Fe<sub>2</sub>VSi in Fm-3m, cubic by DFT (r2SCAN) => total magnetic moment 0.00 μB per formula unit
SrInAs in P4/nmm, tetragonal by DFT (r2SCAN) => magnetic moment 0.00 μB/formula unit
Eu<sub>3</sub>Sb<sub>4</sub>S<sub>9</sub> in Pnma, orthorhombic by DFT-PBE => net moment per formula unit 20.58 μB
K2AgBiCl6 in R3 by r2SCAN+rVV10 => magnetic moment per formula unit 0.00 μB
LaMn2Si2 in I4/mmm by DFT (r2SCAN) => total magnetization per formula unit 0.00 μ_B
Na<sub>2</sub>AgNiF<sub>6</sub> in P2<sub>1</sub>/c, monoclinic by PBE+U (remark: other calculations of this phase find no net moment) => net magnetic moment 1.0 μB per formula unit
Ni<sub>2</sub>AlSi in Fm-3m, cubic by DFT (r2SCAN) => net magnetic moment 0.00 μB per formula unit
AuInO<sub>2</sub> in R-3m, rhombohedral by DFT (r2SCAN) => magnetic moment per formula unit 0.00 μB
Co2Pt7 in P-31m by MS-PBEl => magnetic moment 5.67 μB/formula unit
B1 TbAs by DFT-PBE (remark: other calculations of this phase find no net moment) => total magnetic moment per formula unit 5.97 μB
L12 FePd<sub>3</sub> in Pm-3m, cubic by DFT (r2SCAN) => total magnetic moment 4.46 μB/formula unit
VNi2Pt2 in C2/m by DFT (r2SCAN) => magnetic moment per formula unit 0.78 μB
SrRhF<sub>6</sub> in R-3, rhombohedral by WC => magnetic moment per formula unit 0.96 μB
(PCl<sub>3</sub>)(BrCl) in Cm, monoclinic by HSE06+D3 => magnetic moment 0.00 μB per formula unit
DyCuSn in P6<sub>3</sub>mc, hexagonal by BLYP+U+SOC (remark: other calculations of this phase find no net moment) => total moment μ<sub>tot</sub> 4.95 μB per formula unit
Fe7Pt in Pmmm by OFR2 (remark: another spin order may be lower) => total spin moment 19.09 μB/formula unit